{"compound": "chalcopyrite copper indium ditelluride", "method": "revPBE+D3(BJ)", "volume of the conventional unit cell [Å³]": 478.1, "number of atoms in the cell": 16}
{"compound": "ordered Cd0.5Zn0.5Te", "space_group": "P3m1, trigonal", "method": "PET-MAD-S 1.6 (machine-learned potential)", "unit cell volume (4 atoms) [Å³]": 127.0, "volume per atom [Å³]": 31.76}
{"compound": "K2CuTaS4", "space_group": "C2, monoclinic", "method": "r2SCAN+rVV10", "unit-cell volume [Å³]": 1229, "number of formula units Z": 6, "volume per atom [Å³]": 25.61}
{"compound": "Lu2B3C5", "space_group": "Amm2, orthorhombic", "method": "DFT (r2SCAN)", "unit cell volume (Z = 2) [Å³]": 190.6, "volume per atom [Å³]": 9.530}
{"compound": "plumbic oxide", "space_group": "Pnma, orthorhombic", "method": "DFT (r2SCAN)", "cell volume V (Z = 4) [Å³]": 160.9, "volume per atom [Å³]": 13.41}
{"compound": "BeZn3S4", "space_group": "P-43m, cubic", "method": "SCAN+rVV10", "unit cell volume (Z = 1) [Å³]": 143.7, "volume per atom [Å³]": 17.96}
{"compound": "ZnSiO2", "space_group": "P1, triclinic", "method": "DFT (r2SCAN)", "cell volume [Å³]": 1209, "number of atoms in the cell": 80}
{"compound": "CsKBa2F6", "space_group": "P21/m", "method": "DFT (r2SCAN)", "unit cell volume [Å³]": 404.0, "number of formula units Z": 2}
{"compound": "CaPbCu4O6", "space_group": "P21/m", "method": "DFT (r2SCAN)", "volume of the conventional unit cell [Å³]": 316.2, "number of formula units Z": 2, "volume per atom [Å³]": 13.18}
{"compound": "ScCo2P2", "space_group": "I4/mmm, tetragonal", "method": "DFT (r2SCAN)", "cell volume [Å³]": 126.5, "number of formula units Z": 2, "volume per atom [Å³]": 12.65}
{"compound": "PbSi3C2Ge2", "space_group": "Pm", "method": "DFT (PBEsol)", "cell volume V (Z = 1) [Å³]": 136.2}
{"compound": "CdHg2S3", "space_group": "Cmc2_1, orthorhombic", "method": "DFT (r2SCAN)", "unit cell volume (24 atoms) [Å³]": 622.6, "volume per atom [Å³]": 25.94}
{"compound": "diniobium pentoxide", "space_group": "Pnma, orthorhombic", "method": "MACE-MPA-0 (machine-learned potential)", "unit cell volume [Å³]": 417.7, "number of atoms in the cell": 28, "volume per atom [Å³]": 14.92}
{"compound": "In3GaN4", "space_group": "R-3m, rhombohedral", "method": "DFT (PBEsol)", "unit cell volume (hexagonal axes) [Å³]": 283.1, "number of formula units Z": 3}
{"compound": "Hf2Ag", "space_group": "I4/mmm, tetragonal", "method": "DFT (r2SCAN)", "conventional cell volume (Z = 2) [Å³]": 122.7}
{"compound": "AgGe2P3", "space_group": "Cm, monoclinic", "method": "vdW-DF2", "volume of the conventional unit cell [Å³]": 284.8, "number of atoms in the cell": 12, "volume per atom [Å³]": 23.73}